formula; symmetry; method; remark; result
LiSiSb; F-43m; r2SCAN; -; unit cell volume (12 atoms) 233.8 Å³
Al3Ga5As8; Cm; MACE-MPA-0 (machine-learned potential); -; "unit-cell volume (32 atoms) 753.2 Å³; volume per atom 23.54 Å³"
In2SbSe; C2/m; HSE12s+SOC; -; volume of the conventional unit cell (8 atoms) 210.3 Å³
hexagonal AuLaO₂; P6₃/mmc, #194; SevenNet-0 (machine-learned potential); -; "cell volume 157.8 Å³; number of atoms in the cell 8"
monoclinic Mg₅CdO₆; C2/m, #12; r2SCAN; -; "cell volume V (24 atoms) 240.0 Å³; volume per atom 10.00 Å³"
GaAl3NAs3; P3m1; PBEsol; -; "unit cell volume (8 atoms) 155.0 Å³; volume per atom 19.38 Å³"
monoclinic U₄Ni₁₁Ga₂₀; C2/m, #12; r2SCAN; -; "conventional cell volume 1060 Å³; number of formula units Z 2"
rhombohedral Ni₈P₃; R-3c, #167; r2SCAN+rVV10; -; unit cell volume (hexagonal axes, 132 atoms) 1373 Å³
B2 TiZn; Pm-3m, #221; SevenNet-0 (machine-learned potential); -; "unit cell volume (Z = 1) 31.12 Å³; volume per atom 15.56 Å³"
rhombohedral CaEuNH; R-3m, #166; BEEF-vdW; -; "unit-cell volume (hexagonal axes) 411.8 Å³; number of formula units Z 6; volume per atom 17.16 Å³"
tetragonal KAlGeO₄; I-4, #82; r2SCAN; -; "volume of the unit cell (14 atoms) 225.0 Å³; volume per atom 16.07 Å³"
rhombohedral HfSnO₄; R-3m, #166; SevenNet-l3i5 (machine-learned potential); -; "volume of the conventional unit cell (hexagonal axes) 201.0 Å³; number of formula units Z 3"
hexagonal La₃MnInS₇; P6₃, #173; r2SCAN+rVV10; not the ground state; "unit cell volume 565.6 Å³; number of formula units Z 2"
L21 TaFe₂Al; -; PET-OMat-S (machine-learned potential); -; "unit-cell volume 205.6 Å³; number of atoms in the cell 16"
Ag2Pt; P-3m1; LDA; -; "unit cell volume 46.24 Å³; number of atoms in the cell 3; volume per atom 15.41 Å³"
TiAl2Ge; P42/mmc; r2SCAN; -; volume of the unit cell (Z = 2) 122.6 Å³
RbCu2VS4; Ama2; vdW-DF-cx; -; unit cell volume (Z = 4) 705.6 Å³
wurtzite ZnS; -; r2SCAN; -; unit-cell volume (4 atoms) 78.35 Å³
double perovskite Cs₂TlAgBr₆; -; optB86b-vdW; -; "cell volume (40 atoms) 1368 Å³; volume per atom 34.20 Å³"
triclinic Sn₂GeO₄; P-1, #2; r2SCAN+rVV10; -; cell volume (Z = 2) 223.7 Å³
La2MgAl3; R-3m; r2SCAN; -; "volume of the unit cell (hexagonal axes) 423.4 Å³; number of atoms in the cell 18"
NbC; P63/mmc; PBE; -; "volume of the unit cell 47.51 Å³; number of formula units Z 2; volume per atom 11.88 Å³"
monoclinic Ba₂Sr₆Cu₅Co₃O₂₄; P2, #3; r2SCAN+U; -; "conventional cell volume 461.2 Å³; number of atoms in the cell 40"
tetragonal CrPt₅; P4/mmm, #123; PET-OMat-S (machine-learned potential); -; cell volume (Z = 1) 89.62 Å³